Calculated properties

compound; symmetry; case; theory; E_vac − E_F [eV]
DyAgPb; P63mc; (10-10) surface, ending in AgPb over 2 Dy; r2SCAN; 4.40